## Hg2Cd2ZnTe5 (I-4m2), Cd and Zn on each other's sites, charge: 0
r2SCAN+rVV10 results
formation energy of a close antisite pair: -0.10 eV

## YZnAl (P63/mmc), Al and Zn on each other's sites, charge: 0
DFT-r2SCAN results
formation energy of a close antisite pair: 0.02 eV

## Ta2Zn3O8 (C2/c), interchange of one Ta atom and one Zn atom, charge: 0
DFT-r2SCAN results
remark: ends as another defect, in which an exchanged atom lies far from the site that it was given
formation energy of a close antisite pair: 2.39 eV

## spinel Rh2CoS4, interchange of one Co atom and one Rh atom, charge: 0
DFT-r2SCAN results
formation energy of a close antisite pair: 0.91 eV

## Ti4Fe3CaO12 (Im-3), interchange of one Fe atom and one Ti atom, charge: 0
r2SCAN+U results
formation energy of a close antisite pair: 0.96 eV

## Cu2La6C (P21/c), interchange of one Cu atom and one La atom, charge: 0
DFT-r2SCAN results
formation energy of a close antisite pair: 2.24 eV

## WNiP2 (P63/mmc), Ni and W on each other's sites, charge: 0
DFT-r2SCAN results
formation energy of a close antisite pair: 3.57 eV

## SnHfO4 (Cmmm), interchange of one Hf atom and one Sn atom, charge: 0
DFT-r2SCAN results
formation energy of a close antisite pair: 0.23 eV

## Al4PdY5 (P4/mmm), interchange of one Al atom and one Pd atom, charge: 0
DFT-r2SCAN results
formation energy of a close antisite pair: 0.31 eV

## Zr3Al3N (Fd-3m), Al and Zr on each other's sites, charge: 0
DFT-r2SCAN results
formation energy of a close antisite pair: 3.02 eV

## MnMgLa2O6 (R-3), interchange of one Mg atom and one Mn atom, charge: 0
r2SCAN+U results
formation energy of a close antisite pair: 1.62 eV

## Sr6BiAlB6O18 (R-3), interchange of one Bi atom and one Sr atom, charge: 0
DFT-r2SCAN results
formation energy of a close antisite pair: 0.50 eV

## Ca5Ge2N6 (C2/m), interchange of one Ca atom and one Ge atom, charge: 0
DFT-r2SCAN results
formation energy of a close antisite pair: 3.65 eV

## Nb21S8 (I4/m), interchange of one Nb atom and one S atom, charge: 0
DFT-r2SCAN results
formation energy of a close antisite pair: 2.08 eV

## Rh2CaSi2 (I4/mmm), interchange of one Rh atom and one Si atom, charge: 0
DFT-r2SCAN results
formation energy of a close antisite pair: 3.60 eV